## Ga5In3Se5S3 (P3m1)
HSE06+D3(BJ) results
unit cell volume: 386.5 Å³
number of atoms in the cell: 16
volume per atom: 24.16 Å³

## Al3Pt2 (C2/m)
HSE06 results
volume of the conventional unit cell (10 atoms): 159.0 Å³
volume per atom: 15.90 Å³